Simulation summary

With r2SCAN, we obtain for I<sub>3</sub>Rb<sub>2</sub>Tl in Immm (+1.5% (001) biaxial strain) a wavenumber of the lowest-lying optical phonon at the Brillouin zone centre (negative if imaginary) of 14.98 1/cm.

With PBEsol, we obtain for Pt<sub>2</sub>SbTi<sub>2</sub>Tl in I-42d a wavenumber of the lowest-lying optical phonon at the Brillouin zone centre (negative if imaginary) of 65.26 1/cm.

Calculations on layered LiMoO2 in R-3m (at 6 GPa) with HSE06 yield a wavenumber of the lowest-lying optical phonon at the Brillouin zone centre (negative if imaginary) of 287.4 1/cm.

Calculations on ScMnPb in P63/mmc with HISS (remark: doubtful) yield a wavenumber of the lowest-lying optical phonon at the Brillouin zone centre (negative if imaginary) of 49.10 1/cm.

With r2SCAN, we obtain for MnPt5 in Cmmm (-1% biaxial strain in the (010) plane) a wavenumber of the lowest-lying optical phonon at the Brillouin zone centre (negative if imaginary) of 92.12 1/cm.

Calculations on MAX-phase niobium gallium carbide (-0.75% (0001) biaxial strain) with r2SCAN yield a wavenumber of the lowest-lying optical phonon at the Brillouin zone centre (negative if imaginary) of 83.01 1/cm.

Calculations on 2H-TaS2 in P63/mmc (+3% uniaxial strain along [11-20], other dimensions held) with BEEF-vdW yield a wavenumber of the lowest-lying optical phonon at the Brillouin zone centre (negative if imaginary) of 11.16 1/cm.

With MACE-MPA-0 (machine-learned potential), we obtain for InSb<sub>3</sub>Sn<sub>2</sub> in Cm a wavenumber of the lowest-lying optical phonon at the Brillouin zone centre (negative if imaginary) of 14.22 1/cm.

Calculations on Cu3Au-type CdPt<sub>3</sub> (+0.8% (001) biaxial strain) with PET-MAD-S 1.6 (machine-learned potential) yield a wavenumber of the lowest-lying optical phonon at the Brillouin zone centre (negative if imaginary) of 103.4 1/cm.

Calculations on hafnium titanate (HfTiO<sub>4</sub>) in I4<sub>1</sub>md (+3.6% strain along [001], no Poisson relaxation) with HSE06 yield a wavenumber of the lowest-lying optical phonon at the Brillouin zone centre (negative if imaginary) of -149.6 1/cm.

Calculations on CoCu<sub>6</sub>Ni in P4/mmm with EAM (force field) yield a wavenumber of the lowest-lying optical phonon at the Brillouin zone centre (negative if imaginary) of 111.8 1/cm.

Calculations on BeMgO<sub>4</sub>Zn<sub>2</sub> in I-42m with PBE0 yield a wavenumber of the lowest-lying optical phonon at the Brillouin zone centre (negative if imaginary) of 173.3 1/cm.

Calculations on Ga2Al3N3P2 in R3m (at 7.5 GPa) with r2SCAN yield a wavenumber of the lowest-lying optical phonon at the Brillouin zone centre (negative if imaginary) of 66.13 1/cm.

Calculations on Ag<sub>2</sub>KO<sub>4</sub>Rb in Amm2 (at 2.5 GPa) with PBEsol yield a wavenumber of the lowest-lying optical phonon at the Brillouin zone centre (negative if imaginary) of 52.86 1/cm, a one-third of the trace of the high-frequency dielectric tensor of 4.316 and an isotropically averaged refractive index n(λ → ∞) of 2.078.

Calculations on AuPt<sub>4</sub> in R-3m with EAM (force field) yield a wavenumber of the lowest-lying optical phonon at the Brillouin zone centre (negative if imaginary) of 33.69 1/cm.

Calculations on Mo<sub>3</sub>Nb<sub>3</sub>Ni<sub>2</sub> in P4mm with PBEsol yield a wavenumber of the lowest-lying optical phonon at the Brillouin zone centre (negative if imaginary) of 122.5 1/cm.

Calculations on CaCl<sub>6</sub>RbSb in P312 with PBEsol yield a wavenumber of the lowest-lying optical phonon at the Brillouin zone centre (negative if imaginary) of 31.04 1/cm, a one-third of the trace of the high-frequency dielectric tensor of 2.956, an isotropically averaged refractive index n(λ → ∞) of 1.719 and a signed birefringence (n<sub>ε</sub> − n<sub>ω</sub>) of -0.128.

With MACE-MPA-0 (machine-learned potential), we obtain for Cu<sub>3</sub>Ge<sub>2</sub>Ni<sub>4</sub> in P-3m1 a wavenumber of the lowest-lying optical phonon at the Brillouin zone centre (negative if imaginary) of 77.88 1/cm.

Calculations on tetranickel nitride (Ni<sub>4</sub>N) in Pm-3m (-2.4% (001) biaxial strain) with PBEsol yield a wavenumber of the lowest-lying optical phonon at the Brillouin zone centre (negative if imaginary) of -127.7 1/cm.

With r2SCAN, we obtain for Ti3Pt in P63/mmc a wavenumber of the lowest-lying optical phonon at the Brillouin zone centre (negative if imaginary) of -98.77 1/cm.

With r2SCAN, we obtain for Cu3In2GaO6 in C2/m a wavenumber of the lowest-lying optical phonon at the Brillouin zone centre (negative if imaginary) of 61.02 1/cm.

With PBEsol, we obtain for chalcopyrite zinc silicon nitride a wavenumber of the lowest-lying optical phonon at the Brillouin zone centre (negative if imaginary) of 178.8 1/cm, a one-third of the trace of the high-frequency dielectric tensor of 5.266, an isotropically averaged refractive index n(λ → ∞) of 2.295 and a signed birefringence (n<sub>ε</sub> − n<sub>ω</sub>) of -0.033. As measured, ZnSiN2 (Pna21) has a refractive index of 2.18 (film, at 676.4 nm, in the basal plane, TM guided mode, assumed to be n_y).

With MACE-MPA-0 (machine-learned potential), we obtain for AlNO<sub>4</sub> in P2<sub>1</sub> a wavenumber of the lowest-lying optical phonon at the Brillouin zone centre (negative if imaginary) of 55.60 1/cm.

Calculations on CaLaMg<sub>4</sub> in Immm with PBEsol yield a wavenumber of the lowest-lying optical phonon at the Brillouin zone centre (negative if imaginary) of 55.15 1/cm.